Fd-3m Si(100) on Fd-3m Ge(100), fit 2 was studied in r²SCAN+rVV10, where its minimum distance across the interface equals 2.42 Å.
Within DFT (r2SCAN), orthorhombic LiCaN [Pnma] is found to have a net magnetization of 0.00 Bohr magnetons per atom.
Within hybrid DFT (HSE06), Cs3CaCu2F9 [P-3m1] is found to have a largest sphere-integrated Cu moment magnitude of 0.86 μB.
cubic perovskite ScRh3B was studied in DFT (r2SCAN), where its Sc-3d N(EF) per eV per Sc atom equals 0.049, its Rh-4d N(EF) per eV per Rh atom equals 1.07 and its B-2p N(EF) per eV per B atom equals 0.017.
Within DFT (r2SCAN), tetragonal TiPd6In [P4/mmm] is found to have a G of 66.1 GPa, an E of 176 GPa, a Poisson's ratio of 0.33, a density of 10.8 g/cm3, a bulk modulus −V(∂P/∂V) of 175 GPa and a universal elastic anisotropy (AU) of 0.87.
Within hybrid DFT (HSE06), orthorhombic CdMgO2 [Cmc21] is found to have an average volume per atom of 13.0 Å³/atom.
Within r²SCAN+rVV10, orthorhombic Sr2OI2 [Ibam] (T = 300 K) is found to have an a-axis phonon thermal conductivity κph of 0.59 W m⁻¹ K⁻¹, a phonon thermal conductivity along b of 0.70 W m⁻¹ K⁻¹ and a c-axis lattice thermal conductivity of 1.6 W m⁻¹ K⁻¹.
hexagonal BaZnOTe [P63mc] was studied in r²SCAN+rVV10, where its theoretical VBM–CBM gap equals 2.54 eV.
hexagonal CaSc5In3 [P63/mcm] was studied in DFT (r2SCAN), where its Vzz at the Ca nucleus equals 0.15 ×10²¹ V/m², its (Vxx − Vyy)/Vzz at the Ca site equals 0.00, its abs(CQ) for Ca equals 0.147 MHz, its highest NQR transition frequency for Ca equals 0.032 MHz, its Vzz at the In nucleus equals -4.38 ×10²¹ V/m² and its (Vxx − Vyy)/Vzz at the In site equals 0.98.
tetragonal SrLa4In5 [P4/mmm] was studied in DFT (r2SCAN), where its G equals 20.9 GPa, its E equals 54.3 GPa, its Poisson's ratio equals 0.30, its density equals 6.42 g/cm3, its bulk modulus −V(∂P/∂V) equals 45.6 GPa and its universal elastic anisotropy (AU) equals 2.8.
tetragonal Ni2PdAl2 [P4/mbm] was studied in DFT (r2SCAN), where its average volume per atom equals 12.6 Å³/atom.
Within DFT (r2SCAN), triclinic Er(ClO4)3·H2O [P-1] is found to have a stiffness matrix element C11 of 51.4 GPa, a stiffness matrix element C12 of 16.0 GPa, a stiffness matrix element C13 of 15.4 GPa, a stiffness matrix element C22 of 31.2 GPa, a stiffness matrix element C23 of 27.1 GPa and a stiffness matrix element C33 of 47.8 GPa.